When Cu2Au2Zn (C2/m) is calculated with r2SCAN, the quadrupole coupling size (Zn) is 8.26 MHz and the highest NQR line (Zn) is 2.47 MHz.

We ran r2SCAN+rVV10 on Ge31As38Se31 glass (remark: a learned potential made the glass; its conductivities tend to be high) and found that its Cahill-Pohl minimum thermal conductivity at 300 K is 0.38 W/(m K), its Cahill-Pohl minimum thermal conductivity at high temperature is 0.39 W/(m K), its longitudinal speed of sound is 2.93 km/s and its transverse speed of sound is 1.62 km/s.

When Ca4AgZn3 (R-3m) is calculated with r2SCAN, the states at the Fermi level is 0.53 per eV per atom.

When Ca3BiSb (Pmmn) is calculated with r2SCAN+rVV10, the electrons per atom (filled shells, Bi 6s) is 1.8, the band centre from the valence band top (filled shells, Bi 6s) is -10.12 eV, the electrons per atom (filled shells, Bi 6p) is 4.9, the band centre from the valence band top (filled shells, Bi 6p) is -1.49 eV, the electrons per atom (filled shells, Sb 5s) is 1.8 and the band centre from the valence band top (filled shells, Sb 5s) is -8.65 eV.

We ran r2SCAN on Y2MgCo2 (Cmmm) and found that its density is 4.89 g/cm³.

When defect chalcopyrite ZnGa2Te4 is calculated with r2SCAN+rVV10, the mean on site force constant (Zn) is 83 N/m, the mean on site force constant (Ga) is 127 N/m and the mean on site force constant (Te) is 113 N/m.

We ran r2SCAN on the (101) surface of NaLi3Ge2 (Pnma) (Li-terminated, with Ge beneath) and found that its tensile surface stress averaged over directions is 0.5 N/m.

When Bi6MoO12 (R-3) is calculated with r2SCAN+rVV10, the shear modulus is 27 GPa and the Young's modulus is 74 GPa.

When ScNb3(PO4)6 (R3) (300 K) is calculated with r2SCAN, the cubic forces at classical thermal displacements percent of harmonic is 13.

When BaMg2Pb2 (P4/nmm) is calculated with HSE06 with spin–orbit coupling, the undoped carriers of each sign (300 K) is 7e+20 per cm³, the undoped carriers of each sign (600 K) is 7.2e+20 per cm³ and the undoped carriers of each sign (900 K) is 7.6e+20 per cm³.

We ran r2SCAN on InZr4S8 (R-3m) and found that its width of the clear window above the lowest plasmon is 0.99 eV, its width of the hyperbolic range of photon energy is 0.48 eV, its chroma C* is 10, its lightness L* is 61.3, its redness a* is 0.00 and its yellowness b* is -10.

We ran r2SCAN+U on NaLi2TiCl6 (P1) and found that its electron mass (at 7° from [110]) is 9.3 m_e, its electron mass (at 15° from [1−10]) is 15 m_e and its electron mass (at 16° from the normal to the ab plane) is 34 m_e.

When a complex of substitutional B on the Si site and substitutional As on the Si site (B_Si–As_Si) in 4H-SiC is calculated with HSE06 (remark: shallow levels aren't counted), the only stable charge is 0 e.

We ran r2SCAN on Li3Ba2TaN4 (C2/c) and found that its nearest neighbours (Ta–N) is 1.95 Å, its nearest neighbours (Li–N) is 1.99 Å and its nearest neighbours (Ba–N) is 2.78 Å.

We ran r2SCAN on LaPt2Zn5 (Immm) and found that its resistivity times mean free path along worst axis is 19.5 ×10⁻¹⁶ Ω m².

We ran r2SCAN on Cu2MgS2 (P-3m1) and found that its electron effective mass is 0.20 electron masses.

We ran r2SCAN on ZrRu4Ga3 (R-3m) and found that its unscreened plasma energy of free electrons is 4.25 eV, its least unscreened plasma energy over polarisations is 4.04 eV, its lowest plasmon is 21.21 eV, its sunlight absorbed by an opaque piece is 49 %, its daylight through a 10 nm film is 23 % and its width of hyperbolic range is 0.00 eV.

When Ba2Ag (C2/m) is calculated with r2SCAN, the shear modulus is 7.5 GPa, the Young's modulus is 19.0 GPa, the Poisson ratio is 0.26, the density is 4.57 g/cm³, the hydrostatic bulk modulus is 13.0 GPa and the universal anisotropy index is 0.37.

We ran r2SCAN, against HSE06's band edges on an Ag interstitial defect (Ag_i) in DyNbO4 (I41/a) (remark: 4f levels left out) and found that its defect's donor level, below the conduction-band bottom is 1.13 eV, its defect's acceptor level, above the valence-band top is 4.69 eV and its defect's deepest level, from the nearer band edge is 1.55 eV.

When TcRu (P-6m2) is calculated with r2SCAN, the interband ε2 (0.5 eV) is 79, the interband ε2 (0.75 eV) is 44, the interband ε2 (1 eV) is 33, the interband ε2 (1.25 eV) is 36, the interband ε2 (1.5 eV) is 33 and the interband ε2 (2 eV) is 49.

When BeWO4 (I-4) is calculated with r2SCAN+rVV10, the formation energy is -2.47 eV per atom.

We ran r2SCAN on Y2Fe3Al14 (P63/mmc) and found that its volume is 15.7 Å³ per atom.

We ran r2SCAN on Ti2NbIn (P4/mmm) and found that its mean Bader basin volume (Ti) is 13.0 Å³, its mean Bader basin volume (Nb) is 22.0 Å³ and its mean Bader basin volume (In) is 25.3 Å³.

We ran r2SCAN on Mn2Ir (Pnma) and found that its formation energy is -0.41 eV per atom.

We ran PBEsol on CoNi2Cu2 (R-3m) and found that its formation energy is 0.01 eV per atom.

When Na14Mn2O9 (P-3) is calculated with r2SCAN+U, the shear modulus is 32.9 GPa, the Young's modulus is 82.9 GPa, the Poisson ratio is 0.26, the density is 2.71 g/cm³, the hydrostatic bulk modulus is 57.5 GPa and the universal anisotropy index is 0.06.

We ran r2SCAN with HSE06 band edges on substitutional O on the As site (O_As) in BeZnSi2As4 (I-4) (in the growth regime where the defect forms most readily) and found that its formation energy with Fermi level at valence band top (charge +1) is 2.66 eV and its formation energy with Fermi level at valence band top (charge -1) is 4.28 eV.

We ran LDA on Hf7Nb12Mo2W7C21 (R3) (dopants far apart) and found that its density of states within about 0.4 eV of the Fermi level is 0.338 states/eV per atom.

We ran LDA on Ti6N2O (P-31m) and found that its volume is 11.7 Å³ per atom.

When free carriers (electrons) in SrZnSbF (P4/nmm) is calculated with HSE06 with spin–orbit coupling, the highest power factor over relaxation time (300 K) is 5.3 ×10¹⁰ W/(m K² s), the highest power factor over relaxation time (600 K) is 11 ×10¹⁰ W/(m K² s) and the highest power factor over relaxation time (900 K) is 15 ×10¹⁰ W/(m K² s).

We ran r2SCAN+rVV10 with HSE06 band edges on a cubic CaTe(100)/hexagonal MoS2(0001) stack and found that its valence offset (film less substrate) is 0.834 eV and its conduction offset (film less substrate) is 1.41 eV.

We ran r2SCAN on the (11-20) surface of AgZn3 (P63/mmc) and found that its surface energy is 0.92 J/m².